Simulation summary

With DFT-r2SCAN, we obtain for monoclinic Rb₅Tc₂O₆ [C2/c] an other spins edge below the valence band top of 1.23 eV and an other spins edge above the conduction band bottom of 0.17 eV.
Calculations on monoclinic KPb₂PuBr₈ [P2/m] with r2SCAN+U yield an other spins edge below the valence band top of 0.41 eV and an other spins edge above the conduction band bottom of 1.13 eV.
Calculations on monoclinic CuMnTeO₆ [Pc] with r2SCAN+U yield an other spins edge below the valence band top of 0.56 eV and an other spins edge above the conduction band bottom of 1.06 eV.
Calculations on CaFeV(P2O7)2 [P1] with r2SCAN+U yield an other spins edge below the valence band top of 1.59 eV and an other spins edge above the conduction band bottom of 1.95 eV.
With r2SCAN+U, we obtain for triclinic Rb₇DyFe₆O₂(PO₄)₈ [P1̄] an other spins edge below the valence band top of 0.08 eV and an other spins edge above the conduction band bottom of 0.25 eV.
With r2SCAN+U, we obtain for triclinic Ni₃Mn₂W(PO₄)₆ [P1] an other spins edge below the valence band top of 0.24 eV and an other spins edge above the conduction band bottom of 2.17 eV.
With r2SCAN+rVV10, we obtain for monoclinic VSb₂Se₄ [C2/m] an other spins edge below the valence band top of 0.83 eV and an other spins edge above the conduction band bottom of 0.07 eV.
Calculations on orthorhombic Na₆FeF₈ [Immm] with r2SCAN+U yield an other spins edge below the valence band top of 1.69 eV and an other spins edge above the conduction band bottom of 0.15 eV.
Calculations on C16H12NiO12 [P-1] with r2SCAN+rVV10 yield an other spins edge below the valence band top of 0.04 eV and an other spins edge above the conduction band bottom of 0.00 eV.
With r2SCAN+rVV10, we obtain for monoclinic C₉H₁₃ClCuN₂O₃ [P2₁] an other spins edge below the valence band top of 0.26 eV and an other spins edge above the conduction band bottom of 1.29 eV.
With DFT-r2SCAN, we obtain for orthorhombic Sr₂ZnRhO₅ [Cmc2₁] an other spins edge below the valence band top of 0.11 eV and an other spins edge above the conduction band bottom of 1.15 eV.
With DFT-r2SCAN, we obtain for monoclinic Sb₂P₅O₁₆ [Pc] an other spins edge below the valence band top of 0.72 eV and an other spins edge above the conduction band bottom of 3.81 eV.
With r2SCAN+U, we obtain for monoclinic LaTi₆O₁₂ [Cm] an other spins edge below the valence band top of 2.98 eV and an other spins edge above the conduction band bottom of 0.14 eV.
With r2SCAN+rVV10, we obtain for monoclinic BaGd₂Cl₈ [C2/m] an other spins edge below the valence band top of 0.03 eV and an other spins edge above the conduction band bottom of 0.80 eV.
Calculations on BaCaVO(PO4)2 [P21/c] with r2SCAN+U yield an other spins edge below the valence band top of 1.41 eV and an other spins edge above the conduction band bottom of 0.75 eV.
Calculations on RbNaPaS3 [P21/m] with r2SCAN+rVV10 yield an other spins edge below the valence band top of 2.02 eV and an other spins edge above the conduction band bottom of 0.26 eV.